Simulation summary

| Formula | Symmetry | Case | Theory | Remark | Result | measured |
|---|---|---|---|---|---|---|
| AlMoO4 | Cmmm, #65 | - | r2SCAN | - | density 5.23 g cm⁻³; energy relative to competing phases 41 meV atom⁻¹; atomization energy per atom 6.00 eV/atom | - |
| Tl3AsS3 | Cm | - | r²SCAN+rVV10 | - | density 6.45 g cm⁻³; energy relative to competing phases 340 meV atom⁻¹; atomization energy per atom 2.82 eV/atom; electronic DOS g(E_F) 0.02 per eV per atom | Tl3AsS3 (ellisite, R3m): density 7.18 g/cm³ (calculated from X-ray cell) |
| MgCrV3S8 | R3m, #160 | - | r2SCAN | - | density 3.32 g cm⁻³ | - |
| UOsGa3 | Pm-3m, #221 | - | r2SCAN | - | density 12.08 g cm⁻³; energy relative to competing phases -53 meV atom⁻¹; atomization energy per atom 4.85 eV/atom; electronic DOS g(E_F) 0.31 per eV per atom | - |
| CuMgBeAlS4 | Pc | - | r2SCAN | - | density 2.86 g cm⁻³; energy relative to competing phases 29 meV atom⁻¹; atomization energy per atom 4.28 eV/atom | - |
| BiSi2Se6 | P-1, #2 | - | r²SCAN+rVV10 | - | density 4.82 g cm⁻³; energy relative to competing phases 50 meV atom⁻¹; atomization energy per atom 3.56 eV/atom | - |
| La2Al2O | Fd-3m | - | r2SCAN | - | density 5.55 g cm⁻³; energy relative to competing phases 68 meV atom⁻¹; atomization energy per atom 5.08 eV/atom; electronic DOS g(E_F) 0.54 per eV per atom | - |
| rock-salt ScN | Fm-3m | - | r2SCAN | - | density 4.30 g cm⁻³; energy relative to competing phases -280 meV atom⁻¹; atomization energy per atom 6.59 eV/atom | density 4.21 g/cm³ (cubic, theoretical density), cohesive energy 6.7 eV per atom (rock-salt) |
| Hf2PNSe | Pnma, #62 | - | r²SCAN+rVV10 | - | density 8.89 g cm⁻³; energy relative to competing phases 199 meV atom⁻¹; atomization energy per atom 6.34 eV/atom | - |
| LaMoO3 | R-3c, #167 | - | r²SCAN+U | - | density 7.01 g cm⁻³; energy relative to competing phases 27 meV atom⁻¹ | - |
| Th2C2Te | C2/c, #15 | - | HSE06 | - | density 9.48 g cm⁻³; energy relative to competing phases -76 meV atom⁻¹ | - |
| V3O4 | I4_1md, #109 | - | r²SCAN+U | - | density 4.77 g cm⁻³; energy relative to competing phases -2 meV atom⁻¹ | - |
| Ta51Ge14 | P2, #3 | NSP calculation | r2SCAN | - | density 14.98 g cm⁻³; atomization energy per atom 7.29 eV/atom; electronic DOS g(E_F) 0.58 per eV per atom | - |
| BaPtGa2 | R-3m, #166 | - | r2SCAN | - | density 8.114 g cm⁻³; average distance from each atom to its closest neighbor 2.790 angstrom; lattice constant a 4.331 angstrom; lattice constant c 17.83 angstrom; average Pt-site bond length (6 nearest neighbors) 2.575 angstrom | - |
| Mo2CoB2 | Immm, #71 | - | r2SCAN | - | density 8.93 g cm⁻³; energy relative to competing phases -8 meV atom⁻¹; atomization energy per atom 6.11 eV/atom; electronic DOS g(E_F) 0.52 per eV per atom | - |
| D03 FeCo3 | - | - | r2SCAN | - | density 8.64 g cm⁻³; atomization energy per atom 4.79 eV/atom; electronic DOS g(E_F) 0.891 per eV per atom | - |
| Mg8Ru | I4/mmm, #139 | - | r2SCAN | - | density 2.70 g cm⁻³; energy relative to competing phases 47 meV atom⁻¹; atomization energy per atom 2.21 eV/atom; electronic DOS g(E_F) 0.29 per eV per atom | - |
| Ge4Te3S | P2/c, #13 | - | r²SCAN+rVV10 | - | density 5.70 g cm⁻³; energy relative to competing phases 79 meV atom⁻¹; atomization energy per atom 3.40 eV/atom | - |
| TeSO | P-1, #2 | - | r²SCAN+rVV10 | - | density 4.63 g cm⁻³; energy relative to competing phases 42 meV atom⁻¹; atomization energy per atom 3.37 eV/atom | - |
| Ba6Ni2O9 | Pmmm, #47 | - | r2SCAN | - | density 6.21 g cm⁻³; atomization energy per atom 5.12 eV/atom; electronic DOS g(E_F) 0.109 per eV per atom | - |
| Pt5Cd | P4/mmm, #123 | - | r2SCAN | - | density 19.04 g cm⁻³; average distance from each atom to its closest neighbor 2.792 angstrom; lattice constant a 2.816 angstrom; lattice constant c 11.96 angstrom; average Cd-site bond length (12 nearest neighbors) 2.855 angstrom | - |
| amorphous Ge21In5Se74 | - | - | r²SCAN+rVV10 | a learned potential made the glass | density 4.308 g cm⁻³; Young modulus 15.776 GPa; average coordination number Z 2.560; average bond distance 2.414 angstrom; formation energy -0.179 eV/atom | - |
| Au2Be | I4/mmm | - | r2SCAN | - | density 15.55 g cm⁻³; energy relative to competing phases -5 meV atom⁻¹; atomization energy per atom 3.67 eV/atom; electronic DOS g(E_F) 0.23 per eV per atom | - |
| Zn2C | Pn-3m, #224 | - | r²SCAN+rVV10 | - | density 5.43 g cm⁻³; atomization energy per atom 3.12 eV/atom | - |